1. InₓGa₁₋ₓP (x = 0.5)/In₀.₅₆₂₅Al₀.₄₃₇₅As₀.₅P₀.₅ interface (substrate: GaAs(001)): HSE06 + SOC conduction band offset of In₀.₅₆₂₅Al₀.₄₃₇₅As₀.₅P₀.₅ with respect to In₀.₅Ga₀.₅P 0.0778 eV, valence band offset of In₀.₅Ga₀.₅P with respect to In₀.₅₆₂₅Al₀.₄₃₇₅As₀.₅P₀.₅ -0.145 eV, calculated energy gap of In₀.₅Ga₀.₅P 1.94 eV, calculated energy gap of In₀.₅₆₂₅Al₀.₄₃₇₅As₀.₅P₀.₅ 1.87 eV
2. β-Al₁.₂₅In₀.₅Ga₀.₂₅O₃/β-Ga₂O₃ interface (substrate: β-Ga₂O₃(010)): a dielectric-dependent hybrid + SOC conduction band offset of β-Ga₂O₃ with respect to β-Al₁.₂₅In₀.₅Ga₀.₂₅O₃ -0.429 eV, calculated energy gap of β-Al₁.₂₅In₀.₅Ga₀.₂₅O₃ 5.59 eV, calculated energy gap of β-Ga₂O₃ 5.04 eV
3. In0.125Al0.3125Ga0.5625As/ZnSe0.875Te0.125 on Ge(110): HSE06 + SOC (remark: this method failed a lab check: barrier for electrons) conduction band offset of ZnSe₀.₈₇₅Te₀.₁₂₅ with respect to In₀.₁₂₅Al₀.₃₁₂₅Ga₀.₅₆₂₅As -0.116 eV
4. GaAs/In0.3125Al0.6875P on GaAs(110): HSE06 + SOC conduction band offset of In₀.₃₁₂₅Al₀.₆₈₇₅P with respect to GaAs 0.0504 eV, valence band offset of GaAs with respect to In₀.₃₁₂₅Al₀.₆₈₇₅P 0.817 eV, calculated energy gap of GaAs 1.30 eV, calculated energy gap of In₀.₃₁₂₅Al₀.₆₈₇₅P 2.17 eV
5. InₓGa₁₋ₓP (x = 0.75)/AlAs₁₋ₓPₓ (x = 0.1875) interface (substrate: GaAs(001)): HSE06 + SOC conduction band offset of AlAs₀.₈₁₂₅P₀.₁₈₇₅ with respect to In₀.₇₅Ga₀.₂₅P 0.119 eV, valence band offset of In₀.₇₅Ga₀.₂₅P with respect to AlAs₀.₈₁₂₅P₀.₁₈₇₅ 0.225 eV, calculated energy gap of In₀.₇₅Ga₀.₂₅P 1.615 eV, calculated energy gap of AlAs₀.₈₁₂₅P₀.₁₈₇₅ 1.959 eV
6. Si₀.₇₈₁₂₅Ge₀.₁₂₅Sn₀.₀₉₃₇₅/Ge interface (substrate: Si(001)): HSE06 + SOC conduction band offset of Ge with respect to Si₀.₇₈₁₂₅Ge₀.₁₂₅Sn₀.₀₉₃₇₅ 0.366 eV, valence band offset of Si₀.₇₈₁₂₅Ge₀.₁₂₅Sn₀.₀₉₃₇₅ with respect to Ge -0.529 eV, calculated energy gap of Si₀.₇₈₁₂₅Ge₀.₁₂₅Sn₀.₀₉₃₇₅ 0.618 eV, calculated energy gap of Ge 0.455 eV
7. MgSe₁₋ₓTeₓ (x = 0.8125)/MgTe interface (substrate: Hg₀.₆₂₅Zn₀.₃₇₅Te(001)): HSE06 + SOC conduction band offset of MgTe with respect to MgSe₀.₁₈₇₅Te₀.₈₁₂₅ 0.235 eV, valence band offset of MgSe₀.₁₈₇₅Te₀.₈₁₂₅ with respect to MgTe -0.0869 eV, calculated energy gap of MgSe₀.₁₈₇₅Te₀.₈₁₂₅ 2.87 eV, calculated energy gap of MgTe 3.02 eV
8. HgₓCd₁₋ₓTe (x = 0.5625)/CdSe₁₋ₓTeₓ (x = 0.9375) interface (substrate: CdTe(001)): HSE06 + SOC conduction band offset of CdSe₀.₀₆₂₅Te₀.₉₃₇₅ with respect to Hg₀.₅₆₂₅Cd₀.₄₃₇₅Te 0.592 eV, valence band offset of Hg₀.₅₆₂₅Cd₀.₄₃₇₅Te with respect to CdSe₀.₀₆₂₅Te₀.₉₃₇₅ 0.291 eV, calculated energy gap of Hg₀.₅₆₂₅Cd₀.₄₃₇₅Te 0.315 eV, calculated energy gap of CdSe₀.₀₆₂₅Te₀.₉₃₇₅ 1.199 eV
9. GaSb/In0.1875Ga0.8125Sb on GaSb(001): HSE06 + SOC conduction band offset of In₀.₁₈₇₅Ga₀.₈₁₂₅Sb with respect to GaSb -0.098 eV, valence band offset of GaSb with respect to In₀.₁₈₇₅Ga₀.₈₁₂₅Sb -0.065 eV, calculated energy gap of GaSb 0.589 eV, calculated energy gap of In₀.₁₈₇₅Ga₀.₈₁₂₅Sb 0.425 eV
10. Ba0.5Sr0.5TiO3/PbSn0.5Ti0.5O3 on SrTiO3(001): a dielectric-dependent hybrid + SOC (remark: this method failed a lab check: barrier for electrons) conduction band offset of PbSn₀.₅Ti₀.₅O₃ with respect to Ba₀.₅Sr₀.₅TiO₃ 0.388 eV
11. Al₀.₀₆₂₅Ga₀.₉₃₇₅As₀.₈₁₂₅P₀.₁₈₇₅/GaAs interface (substrate: GaAs(001)): HSE06 + SOC conduction band offset of GaAs with respect to Al₀.₀₆₂₅Ga₀.₉₃₇₅As₀.₈₁₂₅P₀.₁₈₇₅ -0.129 eV, valence band offset of Al₀.₀₆₂₅Ga₀.₉₃₇₅As₀.₈₁₂₅P₀.₁₈₇₅ with respect to GaAs -0.092 eV, calculated energy gap of Al₀.₀₆₂₅Ga₀.₉₃₇₅As₀.₈₁₂₅P₀.₁₈₇₅ 1.525 eV, calculated energy gap of GaAs 1.304 eV
12. AlₓGa₁₋ₓN (x = 0.4375)/AlₓGa₁₋ₓN (x = 0.125) interface (substrate: AlN(0001)): HSE06 + SOC conduction band offset of Al₀.₁₂₅Ga₀.₈₇₅N with respect to Al₀.₄₃₇₅Ga₀.₅₆₂₅N -0.386 eV, calculated energy gap of Al₀.₄₃₇₅Ga₀.₅₆₂₅N 4.265 eV, calculated energy gap of Al₀.₁₂₅Ga₀.₈₇₅N 3.584 eV
13. β-Al1.25In0.5Ga0.25O3/β-Al1.5In0.25Ga0.25O3 on β-Al1.5In0.25Ga0.25O3(010): a dielectric-dependent hybrid + SOC conduction band offset of β-Al₁.₅In₀.₂₅Ga₀.₂₅O₃ with respect to β-Al₁.₂₅In₀.₅Ga₀.₂₅O₃ 0.670 eV, calculated energy gap of β-Al₁.₂₅In₀.₅Ga₀.₂₅O₃ 5.675 eV, calculated energy gap of β-Al₁.₅In₀.₂₅Ga₀.₂₅O₃ 6.358 eV
14. HgₓCd₁₋ₓTe (x = 0.3125)/HgₓCd₁₋ₓTe (x = 0.5) interface (substrate: CdTe(001)): HSE06 + SOC conduction band offset of Hg₀.₅Cd₀.₅Te with respect to Hg₀.₃₁₂₅Cd₀.₆₈₇₅Te -0.183 eV, valence band offset of Hg₀.₃₁₂₅Cd₀.₆₈₇₅Te with respect to Hg₀.₅Cd₀.₅Te -0.0870 eV, calculated energy gap of Hg₀.₃₁₂₅Cd₀.₆₈₇₅Te 0.696 eV, calculated energy gap of Hg₀.₅Cd₀.₅Te 0.425 eV
15. MgSe₁₋ₓTeₓ (x = 0.1875)/AlP₁₋ₓSbₓ (x = 0.875) interface (substrate: GaSb(110)): HSE06 + SOC (remark: this method failed a lab check: barrier for electrons) conduction band offset of AlP₀.₁₂₅Sb₀.₈₇₅ with respect to MgSe₀.₈₁₂₅Te₀.₁₈₇₅ 0.322 eV
16. Sr0.5Pb0.5HfO3/La0.5Y0.5ScO3 on Sr0.5Pb0.5HfO3(001): a dielectric-dependent hybrid + SOC (remark: this method failed a lab check: barrier for electrons) conduction band offset of La₀.₅Y₀.₅ScO₃ with respect to Sr₀.₅Pb₀.₅HfO₃ 1.16 eV
17. InP/In₀.₄₃₇₅Al₀.₀₆₂₅Ga₀.₅P₀.₆₂₅Sb₀.₃₇₅ interface (substrate: InP(001)): HSE06 + SOC conduction band offset of In₀.₄₃₇₅Al₀.₀₆₂₅Ga₀.₅P₀.₆₂₅Sb₀.₃₇₅ with respect to InP 0.272 eV, valence band offset of InP with respect to In₀.₄₃₇₅Al₀.₀₆₂₅Ga₀.₅P₀.₆₂₅Sb₀.₃₇₅ -0.561 eV, calculated energy gap of InP 1.384 eV, calculated energy gap of In₀.₄₃₇₅Al₀.₀₆₂₅Ga₀.₅P₀.₆₂₅Sb₀.₃₇₅ 1.096 eV
18. Zn0.875Cd0.125Se/ZnS0.5625Te0.4375 on ZnSe(001): HSE06 + SOC conduction band offset of ZnS₀.₅₆₂₅Te₀.₄₃₇₅ with respect to Zn₀.₈₇₅Cd₀.₁₂₅Se 0.474 eV, valence band offset of Zn₀.₈₇₅Cd₀.₁₂₅Se with respect to ZnS₀.₅₆₂₅Te₀.₄₃₇₅ -0.415 eV, calculated energy gap of Zn₀.₈₇₅Cd₀.₁₂₅Se 2.139 eV, calculated energy gap of ZnS₀.₅₆₂₅Te₀.₄₃₇₅ 2.198 eV
19. Si₁₋ₓGeₓ (x = 0.375)/Si interface (substrate: Si(110)): HSE06 + SOC conduction band offset of Si with respect to Si₀.₆₂₅Ge₀.₃₇₅ -0.081 eV, valence band offset of Si₀.₆₂₅Ge₀.₃₇₅ with respect to Si 0.408 eV, calculated energy gap of Si₀.₆₂₅Ge₀.₃₇₅ 0.795 eV, calculated energy gap of Si 1.123 eV
20. InₓGa₁₋ₓAs (x = 0.5)/InₓGa₁₋ₓP (x = 0.8125) interface (substrate: In₀.₃₇₅Ga₀.₆₂₅As(001)): HSE06 + SOC conduction band offset of In₀.₈₁₂₅Ga₀.₁₈₇₅P with respect to In₀.₅Ga₀.₅As 0.322 eV, valence band offset of In₀.₅Ga₀.₅As with respect to In₀.₈₁₂₅Ga₀.₁₈₇₅P 0.475 eV, calculated energy gap of In₀.₅Ga₀.₅As 0.708 eV, calculated energy gap of In₀.₈₁₂₅Ga₀.₁₈₇₅P 1.51 eV
21. ZnₓCd₁₋ₓSe (x = 0.3125)/GaP₁₋ₓSbₓ (x = 0.8125) interface (substrate: InAs(110)): HSE06 + SOC (remark: this method failed a lab check: barrier for electrons) conduction band offset of GaP₀.₁₈₇₅Sb₀.₈₁₂₅ with respect to Zn₀.₃₁₂₅Cd₀.₆₈₇₅Se 0.394 eV
22. MgS₁₋ₓSeₓ (x = 0.6875)/CdₓMg₁₋ₓS (x = 0.5) interface (substrate: InP(001)): HSE06 + SOC conduction band offset of Cd₀.₅Mg₀.₅S with respect to MgS₀.₃₁₂₅Se₀.₆₈₇₅ -0.678 eV, valence band offset of MgS₀.₃₁₂₅Se₀.₆₈₇₅ with respect to Cd₀.₅Mg₀.₅S 0.0443 eV, calculated energy gap of MgS₀.₃₁₂₅Se₀.₆₈₇₅ 3.65 eV, calculated energy gap of Cd₀.₅Mg₀.₅S 3.02 eV
23. ZnₓCd₁₋ₓTe (x = 0.625)/Hg₀.₃₁₂₅Zn₀.₄₃₇₅Cd₀.₁₂₅Mg₀.₁₂₅Te interface (substrate: Zn₀.₇₅Cd₀.₂₅Te(001)): HSE06 + SOC conduction band offset of Hg₀.₃₁₂₅Zn₀.₄₃₇₅Cd₀.₁₂₅Mg₀.₁₂₅Te with respect to Zn₀.₆₂₅Cd₀.₃₇₅Te -0.419 eV, valence band offset of Zn₀.₆₂₅Cd₀.₃₇₅Te with respect to Hg₀.₃₁₂₅Zn₀.₄₃₇₅Cd₀.₁₂₅Mg₀.₁₂₅Te -0.116 eV, calculated energy gap of Zn₀.₆₂₅Cd₀.₃₇₅Te 1.62 eV, calculated energy gap of Hg₀.₃₁₂₅Zn₀.₄₃₇₅Cd₀.₁₂₅Mg₀.₁₂₅Te 1.09 eV
24. GaAs₁₋ₓSbₓ (x = 0.5625)/InₓGa₁₋ₓAs (x = 0.875) interface (substrate: InP(001)): HSE06 + SOC conduction band offset of In₀.₈₇₅Ga₀.₁₂₅As with respect to GaAs₀.₄₃₇₅Sb₀.₅₆₂₅ -0.652 eV, valence band offset of GaAs₀.₄₃₇₅Sb₀.₅₆₂₅ with respect to In₀.₈₇₅Ga₀.₁₂₅As 0.329 eV, calculated energy gap of GaAs₀.₄₃₇₅Sb₀.₅₆₂₅ 0.693 eV, calculated energy gap of In₀.₈₇₅Ga₀.₁₂₅As 0.369 eV